DFT results

| crystal | symmetry | system | theory | computed energy gap of the paramagnetic state from dynamical mean-field theory [eV] | maximum single-axis long-lived local moment of the paramagnetic phase from DMFT [μB] | largest unscreened (instantaneous) local moment along one axis within DMFT [μB] |
|---|---|---|---|---|---|---|
| tetragonal VMgO2 | P4/mmm | double counting: following, bands: pbesol, kelvin: 600 | PBEsol+DMFT at 600 K, paramagnetic | 2.6 | 2.89 | 2.97 |